First-principles data

InGaS₂ (space group P2₁/m), (010) biaxial strain, ε = +1.6% / HSE / lowest optical phonon at the zone centre (negative if imaginary) 36.76 cm⁻¹
Ti₂IrGe₅ (space group C222) / GGA-PBEsol / lowest optical phonon at the zone centre (negative if imaginary) 55.74 cm⁻¹